formula; space group; theory; average energy of a set of vacancies [eV]
GdIrGe; Pnma; DFT (r2SCAN); 1.75
Ni3Si; I4/mmm; DFT (r2SCAN); 0.67
Sr6Mg23; No. 225; DFT (r2SCAN); 1.13
ordered Ta2.5Nb0.5C2; No. 12; DFT (r2SCAN); 2.50
GdGaGe; No. 156; DFT (r2SCAN); 0.69
Sc3MgCu4; Im-3m; DFT (r2SCAN); 1.11
Ca3Be2Si4; No. 12; DFT (r2SCAN); 1.71
ZrMoMn; No. 74; DFT (r2SCAN); 3.17